| Formula | Space group | Functional | Total spin moment per formula unit [μB] |
|---|---|---|---|
| La2NiTiO6 | P2_1/m, monoclinic | r2SCAN+U | 0.00 |
| LaBS3 | Pna21 | HSEsol | 0.00 |